{"compound": "Y2TeS2", "space_group": "Immm", "method": "r2SCAN+rVV10", "DOS-weighted average of E − E_VBM over occupied S 3p states [eV]": -2.33}
{"compound": "CeSb2Te6Tl3", "space_group": "C2/m", "method": "r2SCAN+rVV10", "DOS-weighted average of E − E_VBM over occupied Te 5p states [eV]": -2.40}
{"compound": "FrSSe2Sn", "space_group": "P-1", "method": "r2SCAN+rVV10", "DOS-weighted average of E − E_VBM over occupied S 3p states [eV]": -1.99}
{"compound": "I6LiRbTe", "space_group": "P312", "method": "r2SCAN+rVV10", "DOS-weighted average of E − E_VBM over occupied I 5p states [eV]": -1.00}
{"compound": "AuCeRbS3", "space_group": "Cmcm", "method": "r2SCAN+rVV10", "DOS-weighted average of E − E_VBM over occupied Au 5d states [eV]": -3.52, "electron occupation of the 3p subshell per sulfur atom": 4.6, "DOS-weighted average of E − E_VBM over occupied S 3p states [eV]": -2.22}
{"compound": "Cl12Cs4GeSb2", "space_group": "R-3m", "method": "r2SCAN+rVV10", "DOS-weighted average of E − E_VBM over occupied Sb 5s states [eV]": -8.25, "electron occupation of the 5p subshell per antimony atom": 2.0, "electron occupation of the 3p subshell per chlorine atom": 5.5, "DOS-weighted average of E − E_VBM over occupied Cl 3p states [eV]": -3.42}
{"compound": "KBeGaBr4", "space_group": "P21/m", "method": "r2SCAN+rVV10", "DOS-weighted average of E − E_VBM over occupied Br 4p states [eV]": -1.67}
{"compound": "BiCsGeS4", "space_group": "P21/c", "method": "r2SCAN+rVV10", "DOS-weighted average of E − E_VBM over occupied Ge 4s states [eV]": -9.74, "electron occupation of the 4p subshell per germanium atom": 2.2, "electron occupation of the 3p subshell per sulfur atom": 4.7, "DOS-weighted average of E − E_VBM over occupied S 3p states [eV]": -1.79}